First-principles data

r2SCAN run on Ca2Cu3As (R-3m, #166) finished: heat of formation = -0.30 eV/atom
r2SCAN run on Sr8ZnAl2 (C2/m, #12) finished: heat of formation = -0.10 eV/atom